Computed values

compound & symmetry & method & result \\
\hline
ordered Mg$_{0.5}$Cd$_{2.5}$As$_{2}$ & Ibca, orthorhombic & r2SCAN+rVV10 & bulk modulus B$_{0}$ 55 GPa \\
Rb2NaBiF6 & Fm-3m & DFT-r2SCAN & mean Rb Bader volume 26.8 Å3; mean Na Bader volume 7.6 Å3; mean Bi Bader volume 16.7 Å3; mean F Bader volume 17.2 Å3 \\
Fe$_{2}$Ba$_{3}$TeO$_{9}$ & P6$_{3}$mc, hexagonal & r2SCAN+U & d$_{NN}$(Fe–O) 1.91 angstrom; d$_{NN}$(Te–O) 1.93 angstrom; d$_{NN}$(Ba–O) 2.88 angstrom \\
C14H6BiClN2O4 & P-1 & r2SCAN+rVV10 & elastic stiffness C44 11.8 GPa; elastic stiffness C55 11.5 GPa; elastic stiffness C66 11.1 GPa; elastic stiffness C14 1.7 GPa; elastic stiffness C15 2.0 GPa; elastic stiffness C16 1.7 GPa \\